rev-vdW-DF2 predicts that Mo3 S4 Se2 [P3m1] has a volume of the conventional unit cell of 167.0 Å³, a number of atoms in the cell of 9 and a volume per atom of 18.55 Å³.

hybrid DFT (HSE06) predicts that Ag1 Al1 S4 Zn2 [I-42m] has a volume of the conventional unit cell of 329.7 Å³ and a number of atoms in the cell of 16.

DFT (r2SCAN) gives Al6 Au1 Cu1 La6 Si4 [P-62m] a volume of the conventional unit cell of 403.0 Å³ and a number of atoms in the cell of 18.

DFT (r2SCAN) predicts that Mo3 W1 [Ibam] has a volume of the conventional unit cell (32 atoms) of 514.6 Å³ and a volume per atom of 16.08 Å³.

DFT (r2SCAN) gives Mg5Au4Zn4 [I4/m] a volume of the conventional unit cell (Z = 2) of 463.8 Å³.

DFT (r2SCAN) gives NbVMo2 [P4/mmm] a volume of the conventional unit cell of 62.00 Å³ and a number of atoms in the cell of 4.

PBE+U predicts that Cs2 Cu3 Fe1 O4 [Ibam] has a volume of the conventional unit cell (40 atoms) of 674.8 Å³.

DFT (r2SCAN) gives Al4 Cd1 P4 Se1 [R3m] a volume of the conventional unit cell (hexagonal axes, 30 atoms) of 655.0 Å³.

DFT (r2SCAN) gives Ta3Zr2CN4 [P3m1] a volume of the conventional unit cell (10 atoms) of 114.9 Å³.

vdW-DF predicts that C1 Ge2 Si1 [P3m1] (remark: doubtful: it relaxed to a cell whose proportions differ from the given one's by over 8%) has a volume of the conventional unit cell (Z = 1) of 79.55 Å³.

DFT-PBEsol gives HfTaCr2C4 [R-3m] a volume of the conventional unit cell (hexagonal axes, Z = 3) of 239.6 Å³.

DFT (r2SCAN) predicts that Ba1 Cd2 Mg2 [P4/nmm] has a volume of the conventional unit cell (10 atoms) of 295.6 Å³.